Computed values

Task: estimate the r2SCAN+rVV10 result for Na2HgSnCl6 (space group R3).
Answer: electron density of states mass 2.0 m_e, effective density of conduction states at 300 K 7.3e+19 per cm³, distance to the next conduction band 2.17 eV, hole mass 1.7 m_e, hole density of states mass 4.8 m_e and effective density of valence states at 300 K 2.6e+20 per cm³

Q: What does r2SCAN give for MoSc2Sr3O9 (space group C2/m)?
A: The electron density of states mass is 5.8 m_e, the effective density of conduction states at 300 K is 3.5e+20 per cm³, the distance to the next conduction band is 0.00 eV, the hole mass is 3.6 m_e, the hole density of states mass is 8.4 m_e and the effective density of valence states at 300 K is 6.1e+20 per cm³.

Task: estimate the r2SCAN result for Ag3LiO2 (space group Ibam).
Answer: electron density of states mass 1.1 m_e, effective density of conduction states at 300 K 3.1e+19 per cm³, distance to the next conduction band 0.60 eV, hole mass 0.71 m_e, hole density of states mass 0.91 m_e and effective density of valence states at 300 K 2.2e+19 per cm³

Task: estimate the r2SCAN result for GaBF4 (space group Pnma).
Answer: electron density of states mass 1.5 m_e, effective density of conduction states at 300 K 4.4e+19 per cm³, distance to the next conduction band 0.00 eV, hole mass 6.2 m_e, hole density of states mass 12 m_e and effective density of valence states at 300 K 9.9e+20 per cm³

Q: What does r2SCAN give for AgPdS2O8 (space group C2/m)?
A: The electron density of states mass is 3.2 m_e, the effective density of conduction states at 300 K is 1.5e+20 per cm³, the distance to the next conduction band of its spin is 0.51 eV, the hole mass is 1.7 m_e, the hole density of states mass is 2.9 m_e and the effective density of valence states at 300 K is 1.3e+20 per cm³.

Task: estimate the r2SCAN result for Ag5(PO4)Te (space group P4/nmm).
Answer: electron density of states mass 0.30 m_e, effective density of conduction states at 300 K 4e+18 per cm³, distance to the next conduction band 1.35 eV, hole mass 0.52 m_e, hole density of states mass 1.5 m_e and effective density of valence states at 300 K 4.8e+19 per cm³

Q: What does r2SCAN give for anhydrous carnotite (VUKO6)?
A: The electron density of states mass is 7.9 m_e, the effective density of conduction states at 300 K is 5.5e+20 per cm³, the distance to the next conduction band is 0.00 eV, the hole mass is 5.4 m_e, the hole density of states mass is 6.1 m_e and the effective density of valence states at 300 K is 3.8e+20 per cm³.

Q: What does r2SCAN+rVV10 give for Rb2Bi2S3F2 (space group C2/m)?
A: The electron density of states mass is 1.1 m_e, the effective density of conduction states at 300 K is 2.9e+19 per cm³, the distance to the next conduction band is 0.82 eV, the hole mass is 1.0 m_e, the hole density of states mass is 1.7 m_e and the effective density of valence states at 300 K is 5.4e+19 per cm³.

Q: What does r2SCAN give for FrIn(SeO4)2 (space group P-3)?
A: The electron density of states mass is 0.58 m_e, the effective density of conduction states at 300 K is 1.1e+19 per cm³, the distance to the next conduction band is 1.53 eV, the hole mass is 4.8 m_e, the hole density of states mass is 8.3 m_e and the effective density of valence states at 300 K is 6e+20 per cm³.

Q: What does r2SCAN give for SrMg3TiN4 (space group I41/a)?
A: The electron density of states mass is 1.1 m_e, the effective density of conduction states at 300 K is 2.8e+19 per cm³, the distance to the next conduction band is 0.04 eV, the hole mass is 2.5 m_e, the hole density of states mass is 5.3 m_e and the effective density of valence states at 300 K is 3e+20 per cm³.

Task: estimate the r2SCAN+rVV10 result for NpCdCsSe3 (space group Cmcm).
Answer: electron density of states mass 1.0 m_e, effective density of conduction states at 300 K 2.5e+19 per cm³, distance to the next conduction band of its spin 0.09 eV, distance to the conduction bottom of the other spin 0.04 eV, hole mass 1.1 m_e and hole density of states mass 2.8 m_e

Task: estimate the r2SCAN result for Be2Li2O3 (space group C2/c).
Answer: electron density of states mass 0.73 m_e, effective density of conduction states at 300 K 1.6e+19 per cm³, distance to the next conduction band 0.92 eV, hole mass 3.8 m_e, hole density of states mass 5.2 m_e and effective density of valence states at 300 K 3e+20 per cm³

Q: What does r2SCAN+rVV10 give for SrBa2Sb2 (space group P-3m1)?
A: The electron density of states mass is 0.63 m_e, the effective density of conduction states at 300 K is 1.2e+19 per cm³, the distance to the next conduction band is 1.09 eV, the hole mass is 0.40 m_e, the hole density of states mass is 0.57 m_e and the effective density of valence states at 300 K is 1.1e+19 per cm³.

Q: What does r2SCAN+U give for PaFe2LaO8 (space group I-4m2)?
A: The electron density of states mass is 9.2 m_e, the effective density of conduction states at 300 K is 7e+20 per cm³, the distance to the next conduction band of its spin is 0.07 eV, the hole mass is 1.5 m_e, the hole density of states mass is 2.1 m_e and the effective density of valence states at 300 K is 7.8e+19 per cm³.

Task: estimate the r2SCAN+rVV10 result for Hg2GeSe4 (space group I-4).
Answer: electron density of states mass 0.096 m_e, effective density of conduction states at 300 K 7.5e+17 per cm³, distance to the next conduction band 1.51 eV, hole mass 0.68 m_e, hole density of states mass 1.6 m_e and effective density of valence states at 300 K 5.1e+19 per cm³

Task: estimate the r2SCAN result for TcTl2F6 (space group P-3m1).
Answer: electron density of states mass 20 m_e, effective density of conduction states at 300 K 2.2e+21 per cm³, distance to the next conduction band of its spin 0.00 eV, hole mass 14 m_e, hole density of states mass 19 m_e and effective density of valence states at 300 K 2.1e+21 per cm³

Q: What does r2SCAN give for RhAlLi2O4 (space group C2/m)?
A: The electron density of states mass is 2.9 m_e, the effective density of conduction states at 300 K is 1.2e+20 per cm³, the distance to the next conduction band is 0.50 eV, the hole mass is 5.9 m_e, the hole density of states mass is 15 m_e and the effective density of valence states at 300 K is 1.5e+21 per cm³.

Q: What does r2SCAN+rVV10 give for Tl2POF5 (space group I4mm)?
A: The electron density of states mass is 1.1 m_e, the effective density of conduction states at 300 K is 2.8e+19 per cm³, the distance to the next conduction band is 0.95 eV, the hole mass is 1.3 m_e, the hole density of states mass is 2.3 m_e and the effective density of valence states at 300 K is 8.6e+19 per cm³.

Task: estimate the r2SCAN+rVV10 result for SnBaOS (space group Pbcm).
Answer: electron density of states mass 1.9 m_e, effective density of conduction states at 300 K 6.5e+19 per cm³, distance to the next conduction band 0.03 eV, hole mass 4.0 m_e, hole density of states mass 5.0 m_e and effective density of valence states at 300 K 2.8e+20 per cm³

Task: estimate the r2SCAN+rVV10 result for SnP2O6F2 (space group P-3).
Answer: electron density of states mass 0.73 m_e, effective density of conduction states at 300 K 1.6e+19 per cm³, distance to the next conduction band 3.27 eV, hole mass 4.9 m_e, hole density of states mass 13 m_e and effective density of valence states at 300 K 1.2e+21 per cm³

Q: What does r2SCAN give for PuBaLiS3 (space group Cmcm)?
A: The electron density of states mass is 11 m_e, the effective density of conduction states at 300 K is 9.4e+20 per cm³, the distance to the next conduction band of its spin is 0.00 eV, the hole mass is 1.5 m_e, the hole density of states mass is 2.0 m_e and the effective density of valence states at 300 K is 6.9e+19 per cm³.

Task: estimate the r2SCAN result for ordered Ba0.2Sr0.8O (space group C2/m).
Answer: electron density of states mass 0.77 m_e, effective density of conduction states at 300 K 1.7e+19 per cm³, distance to the next conduction band 1.61 eV, hole mass 2.5 m_e, hole density of states mass 6.3 m_e and effective density of valence states at 300 K 4e+20 per cm³

Task: estimate the r2SCAN+rVV10 result for C11H14BrNO2 (space group P-1).
Answer: electron density of states mass 14 m_e, effective density of conduction states at 300 K 1.3e+21 per cm³, distance to the next conduction band 0.00 eV, hole mass 6.6 m_e, hole density of states mass 6.9 m_e and effective density of valence states at 300 K 4.5e+20 per cm³

Task: estimate the r2SCAN+rVV10 result for UMg2Tl2S6 (space group C2/m).
Answer: electron density of states mass 29 m_e, effective density of conduction states at 300 K 3.9e+21 per cm³, distance to the next conduction band 0.22 eV, hole mass 1.7 m_e, hole density of states mass 4.1 m_e and effective density of valence states at 300 K 2.1e+20 per cm³